orthorhombic Sr2ScGaSe5 (space group No. 36), absolute temperature 300 K by r²SCAN+rVV10 => lattice thermal conductivity along the a axis within a single 100 nm grain 3.0 W/(m·K), intragrain lattice thermal conductivity along b for a grain size of 100 nm 0.77 W/(m·K), intragranular κ_lat along the c axis (grain size 100 nm) 1.1 W/(m·K)
AlCrRhO6 (space group P42nm), at 300 K by DFT-r2SCAN => lattice thermal conductivity along the a axis within a single 100 nm grain 10 W/(m·K), intragrain lattice thermal conductivity along b for a grain size of 100 nm 10 W/(m·K), intragranular κ_lat along the c axis (grain size 100 nm) 12 W/(m·K)
orthorhombic CaZrS3 (space group No. 62), absolute temperature 300 K by DFT-r2SCAN => lattice thermal conductivity along the a axis within a single 100 nm grain 1.9 W/(m·K), intragrain lattice thermal conductivity along b for a grain size of 100 nm 3.0 W/(m·K), intragranular κ_lat along the c axis (grain size 100 nm) 1.2 W/(m·K)
orthorhombic Gd7YO12 (space group No. 24), absolute temperature 600 K by DFT-r2SCAN => lattice thermal conductivity along the a axis within a single 100 nm grain 3.0 W/(m·K), intragrain lattice thermal conductivity along b for a grain size of 100 nm 3.0 W/(m·K), intragranular κ_lat along the c axis (grain size 100 nm) 2.9 W/(m·K)
orthorhombic SnGeSe2 (space group No. 31), absolute temperature 300 K by r²SCAN+rVV10 => lattice thermal conductivity along the a axis within a single 100 nm grain 3.5 W/(m·K), intragrain lattice thermal conductivity along b for a grain size of 100 nm 0.52 W/(m·K), intragranular κ_lat along the c axis (grain size 100 nm) 1.5 W/(m·K)
MnNbVO6 (space group Cm), at 300 K by r²SCAN+U => lattice thermal conductivity along the a axis within a single 100 nm grain 1.7 W/(m·K), intragrain lattice thermal conductivity along b for a grain size of 100 nm 3.1 W/(m·K), intragranular κ_lat along the c axis (grain size 100 nm) 1.6 W/(m·K)
orthorhombic Sr3Te2Se (space group No. 71), absolute temperature 300 K by r²SCAN+rVV10 => lattice thermal conductivity along the a axis within a single 100 nm grain 4.1 W/(m·K), intragrain lattice thermal conductivity along b for a grain size of 100 nm 4.6 W/(m·K), intragranular κ_lat along the c axis (grain size 100 nm) 3.6 W/(m·K)
trigonal MnGeTeO6 (space group No. 163), absolute temperature 300 K by r²SCAN+U => lattice thermal conductivity along the a axis within a single 100 nm grain 8.2 W/(m·K), intragrain lattice thermal conductivity along b for a grain size of 100 nm 8.2 W/(m·K), intragranular κ_lat along the c axis (grain size 100 nm) 3.6 W/(m·K)